Calculated properties

HSE06 predicts that triclinic C8H12Cl2N2O2 [P-1, #2] has a theoretical energy gap of 5.11 eV.

r2SCAN predicts that tetragonal ytterbium tin germanide (Yb2SnGe2) [P4/mbm, #127] has a formation energy of -0.70 eV per atom.

r2SCAN predicts that monoclinic sodium titanium niobium selenide (NaTiNbSe4) [Cm, #8] has a maximum sphere-projected spin moment of 0.67 μ_B.

r2SCAN gives monoclinic rhodium platinum germanide (RhPtGe4) [C2/c, #15] a Ge 4p electron count per atom (filled states) of 2.5 and a mean energy of the filled germanium 4p states measured from the Fermi level of -3.53 eV.

PBEsol gives cubic indium manganese cadmium fluoride (In2MnCdF6) [Fm-3m, #225] (remark: not the ground state) an electron effective mass of 0.45 m_0.

HSE06 predicts that rhombohedral barium manganese oxide (Ba6Mn5O15) [R32, #155] has a maximum absolute local magnetic moment on Mn (atomic-sphere integration) of 4.20 μ_B.

r2SCAN predicts that tetragonal Nb2RuPd intermetallic [P4/mmm, #123] has a reflectivity at 450 nm of 60 %, a reflectivity at 550 nm of 65 %, a reflectivity at 633 nm of 64 % and a reflectivity at 650 nm of 64 %.

r2SCAN predicts that the neutral Te vacancy (V_Te) in monoclinic ordered AgTe0.5S1.5 [Cc, #9] (Te-rich) (remark: ends as S on Te's site beside a vacancy of S) has a change in net magnetisation of 0.0 μ_B.

r2SCAN gives tetragonal LaY2Pd9 intermetallic [P4/mmm, #123] a real part ε_1 of the complex permittivity for 633 nm light of 17 and an imaginary part of the dielectric function at 633 nm of 14.

r2SCAN predicts that monoclinic CoNi3Pt intermetallic [P2_1/m, #11] has an average net Bader charge per Co atom of 0.28 e, an average net Bader charge per Ni atom of 0.10 e and an average net Bader charge per Pt atom of -0.57 e.

HSE06 gives tetragonal magnesium beryllium zinc telluride (Mg2BeZn2Te5) [I-4m2, #119] a theoretical minimum direct band gap of 2.744 eV.

r²SCAN with HSE06 band edges predicts that the Ru vacancy (V_Ru) in monoclinic RuPSe [P2_1/c, #14] (in the growth that favours it most) (remark: further charges may be stable) has a formation energy (charge +4, Fermi level at VBM) of 2.49 eV, a formation energy (charge +3, Fermi level at VBM) of 2.37 eV, a formation energy (charge +1, Fermi level at VBM) of 2.11 eV, a formation energy (charge 0, Fermi level at VBM) of 2.51 eV, a formation energy (charge -1, Fermi level at VBM) of 3.13 eV and a formation energy (charge -2, Fermi level at VBM) of 3.85 eV.